First-principles data

With r2SCAN, we obtain for MnTiB$_4$ (space group No. 55) a unit cell volume (Z = 4) of 197.3 Å³.